{"compound": "Mg2SnSiO6", "space_group": "R3, No. 146", "method": "DFT-PBE", "conventional cell volume (hexagonal axes) [Å³]": 308.7, "number of formula units Z": 3, "volume per atom [Å³]": 10.29}
{"compound": "CaZrSe2", "space_group": "P6_3/mmc, No. 194", "method": "DFT (r2SCAN)", "volume of the conventional unit cell (8 atoms) [Å³]": 181.9, "volume per atom [Å³]": 22.73}
{"compound": "BaTaV2O8", "space_group": "P1, No. 1", "method": "r2SCAN+U", "unit cell volume (12 atoms) [Å³]": 195.6}
{"compound": "Mg2Rh2Ge", "space_group": "C2/m, No. 12", "method": "HSE12s", "cell volume (10 atoms) [Å³]": 166.2}
{"compound": "ZnIn2VO6", "space_group": "P1, No. 1", "method": "r2SCAN+U", "cell volume V [Å³]": 115.0, "number of atoms in the cell": 10, "volume per atom [Å³]": 11.50}
{"compound": "ZnSnSbP", "space_group": "Cc, No. 9", "method": "PET-OMAD-S (machine-learned potential)", "conventional cell volume [Å³]": 418.4, "number of atoms in the cell": 16, "volume per atom [Å³]": 26.15}
{"compound": "MgLaY", "space_group": "I4mm, No. 107", "method": "hybrid DFT (HSE06)", "unit-cell volume (24 atoms) [Å³]": 762.1, "volume per atom [Å³]": 31.76}
{"compound": "Ru3Ge4Sb3", "space_group": "Im-3m, No. 229", "method": "DFT (r2SCAN)", "volume of the unit cell (40 atoms) [Å³]": 728.4}